Calculated properties

Crystal  Space group  Method  Result
CeYS2  R-3m  DFT (r2SCAN)  E above hull 0.0 meV per atom; E$_{coh}$ 5.82 eV per atom; Fermi-level density of states 0.64 per eV per atom; Sommerfeld parameter γ from the bare DOS at E$_F$ 6.04 mJ/(mol K²); density ρ 5.37 g/cm3
Ba2AuSb  Fm-3m  r2SCAN+rVV10  S$_{vib}$(50 K) 58.8 J/(mol K); S$_{vib}$(100 K) 116.4 J/(mol K); S$_{vib}$(200 K) 182.0 J/(mol K); S$_{vib}$(298 K) 221.2 J/(mol K); S$_{vib}$(600 K) 290.4 J/(mol K); S$_{vib}$(1000 K) 341.6 J/(mol K)